First-principles data

DFT (r2SCAN) predicts that Ga2 N2 Nb1 Ti3 (P3m1, No. 156) has an average Bader charge of Ti of 1.46 e, an average Bader charge of Nb of 1.10 e, an average Bader charge of Ga of -0.90 e and an average Bader charge of N of -1.85 e.

DFT (r2SCAN) gives In4 La5 Sn1 (P4/mmm, No. 123) an average Bader charge of La of 1.20 e, an average Bader charge of In of -1.15 e and an average Bader charge of Sn of -1.41 e.

r2SCAN+rVV10 gives C15H22AlNO (P-1, No. 2) an average Bader charge of N of -1.29 e, an average Bader charge of Al of 2.43 e and an average Bader charge of O of -1.23 e.

DFT (r2SCAN) gives Ag1 Ca1 O8 Se2 (C2/m, No. 12) an average Bader charge of Ag of 1.17 e, an average Bader charge of Ca of 1.69 e, an average Bader charge of Se of 2.98 e and an average Bader charge of O of -1.10 e.

DFT (r2SCAN) predicts that Cu9S8 (Fm-3m) has an average Bader charge of Cu of 0.62 e and an average Bader charge of S of -0.69 e.

DFT (r2SCAN) gives Mg3Si6P8 (P4332) an average Bader charge of Mg of 1.63 e, an average Bader charge of Si of 1.53 e and an average Bader charge of P of -1.76 e.

r2SCAN+rVV10 gives K4 Pa1 Pu3 Te8 (R-3m, No. 166) an average Bader charge of K of 0.79 e, an average Bader charge of Pa of 1.92 e, an average Bader charge of Pu of 1.56 e and an average Bader charge of Te of -1.22 e.

r2SCAN+rVV10 gives C5H4N2O7U (P21/c, No. 14) an average Bader charge of U of 3.09 e, an average Bader charge of C of 0.89 e, an average Bader charge of O of -1.15 e, an average Bader charge of N of -0.76 e and an average Bader charge of H of 0.50 e.

r2SCAN+rVV10 predicts that LiSH·H2O (C2/m, No. 12) has an average Bader charge of Li of 0.90 e, an average Bader charge of O of -1.32 e, an average Bader charge of H of 0.39 e and an average Bader charge of S of -0.74 e.

r2SCAN+rVV10 predicts that C26H18Br2N2Ni (P-1) has an average Bader charge of N of -1.57 e, an average Bader charge of H of 0.06 e, an average Bader charge of Ni of 0.74 e, an average Bader charge of C of 0.08 e and an average Bader charge of Br of -0.44 e.

DFT (r2SCAN) gives Zr2OsPtSb2 (I-42d) an average Bader charge of Zr of 1.67 e, an average Bader charge of Os of -1.56 e, an average Bader charge of Pt of -1.62 e and an average Bader charge of Sb of -0.08 e.

DFT (r2SCAN) gives Ir1 O4 Rb4 (I4/m, No. 87) an average Bader charge of Rb of 0.82 e, an average Bader charge of Ir of 1.32 e and an average Bader charge of O of -1.16 e.

DFT (r2SCAN) gives MnRh2Pt3 (C2/c) an average Bader charge of Mn of 1.01 e, an average Bader charge of Rh of 0.10 e and an average Bader charge of Pt of -0.41 e.

r2SCAN+rVV10 gives Sr2Ni2Si (R-3m) an average Bader charge of Ni of -0.73 e and an average Bader charge of Si of -0.22 e.

r2SCAN+U+rVV10 gives RbMnBr3 (P63/mmc) an average Bader charge of Rb of 0.88 e, an average Bader charge of Mn of 1.33 e and an average Bader charge of Br of -0.74 e.

DFT (r2SCAN) gives Ag3 Au2 La2 (C2/m, No. 12) an average Bader charge of La of 1.57 e, an average Bader charge of Ag of -0.37 e and an average Bader charge of Au of -1.02 e.